Calculated properties

| Formula | Symmetry | Theory | Remark | Result |
|---|---|---|---|---|
| alpha′-CoFe | - | DFT-PBE | - | magnetic moment 4.51 μB per formula unit |
| RbKI2 | No. 225 | r²SCAN+rVV10 | - | net moment 0.00 μB/formula unit |
| In3Se2 | No. 166 | r²SCAN+rVV10 | - | total magnetic moment per formula unit 0.00 μB |
| sodium lanthanum oxide (NaLaO2) | No. 166 | DFT-r2SCAN | - | magnetic moment per formula unit 0.00 μB |
| La2ScNi2PtC4 | No. 8 | DFT-r2SCAN | - | total spin moment 0.00 μB/formula unit |
| Mg4SiN4 | No. 63 | DFT-r2SCAN | - | magnetic moment 0.00 μB per formula unit |
| NpAu2Si2 | I4/mmm | DFT-r2SCAN | - | total moment μ_tot 0.00 μB per formula unit |
| RbSmSe2 | No. 166 | DFT-PBEsol | other calculations of this phase find no net moment | net moment 5.0 μB/formula unit |
| Pt3Fe4 | No. 146 | DFT-r2SCAN | another spin order may be lower | net magnetic moment 13.10 μB/formula unit |
| Al2VO4 | No. 91 | DFT-r2SCAN | - | net moment per formula unit 0.00 μB |
| Mn3Sn2 | No. 62 | DFT-r2SCAN | - | net moment 10.61 μB/formula unit |
| ZnSc(PO4)(SO4) | No. 119 | DFT-r2SCAN | - | total spin moment 0.00 μB per formula unit |